With DFT (r2SCAN), we obtain for MgPd$_{2}$In$_{2}$ [P$\bar{3}$m1] a nearest neighbours (Mg–Pd) of 2.73 Å and a nearest neighbours (Pd–In) of 2.74 Å.
Calculations on Na$_{6}$CrH$_{8}$ [Fm$\bar{3}$m] with DFT (r2SCAN) yield a nearest neighbours (Cr–H) of 1.80 Å and a nearest neighbours (Na–H) of 2.34 Å.